Computed values

Q: What does r2SCAN give for Ta3Mo (space group Immm)?
A: The modulus of elasticity in shear is 73 GPa and the elastic modulus is 197 GPa.